Computed values

When melt-quenched amorphous GeAsTe (atomic ratio Ge:As:Te = 30:32:38) is calculated with r2SCAN+rVV10 (remark: a learned potential made the glass), the constant-volume specific heat (harmonic approximation, 500 K) is 0.261 J/g·K and the constant-volume specific heat (harmonic approximation, 600 K) is 0.262 J/g·K.
We ran r2SCAN on Nb3S2 (I4/mmm) and found that its resistivity at 300 K with current parallel to a is 23 micro-ohm cm and its c-axis resistivity at 300 K is 230 micro-ohm cm.
We ran r2SCAN+rVV10 on rhombohedral PbNpBr<sub>6</sub> (lead neptunium bromide) (R-3, rhombohedral) and found that its E<sub>f</sub> is -1.40 eV per atom.
When tetragonal NbPt<sub>9</sub>Ga<sub>2</sub> intermetallic (P4/mmm, tetragonal) is calculated with r2SCAN, the real permittivity ε′ at 633 nm is 14 and the imaginary dielectric function ε<sub>2</sub>(633 nm) is 37.
We ran r2SCAN+rVV10 on orthorhombic Hf<sub>2</sub>CdN (hafnium cadmium nitride) (Cmcm, orthorhombic) and found that its average volume per atom is 16.2 Å^3/atom.
When L10 MnPt (calculated at 600 K) is calculated with r2SCAN, the heat-carrier mean free path (median) is 14 nm, the thermal-conductivity-weighted median phonon group velocity is 2.2 km s⁻¹ and the median relaxation time τ of the heat carriers is 6.3 ps.
When conduction electrons in monoclinic Cu<sub>2</sub>ZrSe<sub>2</sub>S (C2/m, monoclinic) is calculated with r2SCAN + spin-orbit coupling (remark: The undoped crystal's own electrons and holes change the coefficient by 10 μV/K or more up to 10¹⁸ per cm³ at 600 K and up to 10¹⁹ at 900 K, and the second set's often at heavier doping and lower temperature too. Those values hang on the gap, and on giving electrons and holes the same relaxation time. r2SCAN usually makes a gap too narrow), the maximum PF/τ at 300 K is 7.6 ×10¹⁰ W/(m K² s), the maximum PF/τ at 600 K is 17 ×10¹⁰ W/(m K² s) and the maximum PF/τ at 900 K is 22 ×10¹⁰ W/(m K² s).
When amorphous Si45Al30B25 oxynitride with 19% N is calculated with r2SCAN (remark: a learned potential made the glass), the DC dielectric constant is 5.438.
We ran r2SCAN on the (100) surface of orthorhombic SrMgF<sub>4</sub> (strontium magnesium fluoride) (Cmcm, orthorhombic) (terminated by SrMgF<sub>4</sub> over SrMgF<sub>4</sub>) and found that its change in distance of the outermost Mg atoms from the slab midplane on relaxation is -0.15 Å and its change in distance of the outermost Sr atoms from the slab midplane on relaxation is -0.11 Å.
We ran r2SCAN on CaCu5Ga2 (Immm) and found that its nearest-neighbour bond length d(Cu–Ga) is 2.43 Å and its nearest-neighbour bond length d(Ca–Ga) is 3.04 Å.
When MgCuP (P63mc) is calculated with r2SCAN shifted to the HSE06 gap, the static index of refraction (electronic only) is 3.55, the electronic part of the relative permittivity (ε<sub>el</sub>) is 12.6, the 589 nm refractive index is 4.17, the optical anisotropy Δn in the long-wavelength limit is 0.114, the birefringence at a wavelength of 589 nm is 0.404 and the direct optical absorption onset E<sub>onset</sub> at 1 μm⁻¹ is 1.37 eV.
When monoclinic SrCa<sub>2</sub>Br<sub>6</sub> (strontium calcium bromide) (C2/m, monoclinic) is calculated with r2SCAN+rVV10, the E<sub>f</sub> is -2.32 eV per atom.
We ran r2SCAN on double perovskite Ca<sub>2</sub>LaNbO<sub>6</sub> (under uniaxial strain of -1% in the [001] direction) and found that its average volume per atom is 13.9 Å^3/atom.
We ran r2SCAN on monoclinic YbZr(PO<sub>4</sub>)<sub>2</sub> (C2, monoclinic) and found that its nearest-neighbour bond length d(P–O) is 1.52 Å, its nearest-neighbour bond length d(Zr–O) is 2.16 Å and its nearest-neighbour bond length d(Yb–O) is 2.39 Å.
When orthorhombic MnNiPd<sub>3</sub> intermetallic (Cmcm, orthorhombic) is calculated with r2SCAN, the plasma energy ħω_p is 3.35 eV, the √⟨v_F²⟩ is 3.33 ×10⁵ m/s, the product of resistivity and mean free path is 16.7 ×10⁻¹⁶ Ω m², the ω<sub>p</sub>,min is 2.30 eV, the highest plasma frequency ω<sub>p</sub> in any direction is 3.96 eV and the resistivity scaling figure of merit ρλ for the best axis is 11.8 ×10⁻¹⁶ Ω m².
We ran r2SCAN on the (312) surface of Zn4BeS5 (I-4) and found that its surface energy per unit area is 0.57 J m-2.